Computed values

According to DFT-r2SCAN, Zr5Sn3Se in P63/mcm has an isochoric heat capacity CV at T = 50 K of 68.4 J/(mol K), an isochoric heat capacity CV at T = 100 K of 153.0 J/(mol K), an isochoric heat capacity CV at T = 200 K of 201.6 J/(mol K), an isochoric heat capacity CV at T = 298 K of 214.2 J/(mol K), an isochoric heat capacity CV at T = 600 K of 221.4 J/(mol K) and an isochoric heat capacity CV at T = 1000 K of 223.2 J/(mol K).

According to DFT-r2SCAN, Lu6RuO12 in R-3 has an isochoric heat capacity CV at T = 50 K of 76 J/(mol K), an isochoric heat capacity CV at T = 100 K of 173 J/(mol K), an isochoric heat capacity CV at T = 200 K of 310 J/(mol K), an isochoric heat capacity CV at T = 298 K of 380 J/(mol K), an isochoric heat capacity CV at T = 600 K of 446 J/(mol K) and an isochoric heat capacity CV at T = 1000 K of 464 J/(mol K).

At the r2SCAN+rVV10 level, ordered Sr0.8Ca0.2Te in No. 139 shows an isochoric heat capacity CV at T = 50 K of 26.0 J/(mol K), an isochoric heat capacity CV at T = 100 K of 41.2 J/(mol K), an isochoric heat capacity CV at T = 200 K of 47.4 J/(mol K), an isochoric heat capacity CV at T = 298 K of 48.8 J/(mol K), an isochoric heat capacity CV at T = 600 K of 49.6 J/(mol K) and an isochoric heat capacity CV at T = 1000 K of 49.8 J/(mol K).

At the DFT-r2SCAN level, F12OTl2Zr3 in No. 166 shows an isochoric heat capacity CV at T = 50 K of 88 J/(mol K), an isochoric heat capacity CV at T = 100 K of 191 J/(mol K), an isochoric heat capacity CV at T = 200 K of 322 J/(mol K), an isochoric heat capacity CV at T = 298 K of 380 J/(mol K), an isochoric heat capacity CV at T = 600 K of 428 J/(mol K) and an isochoric heat capacity CV at T = 1000 K of 441 J/(mol K).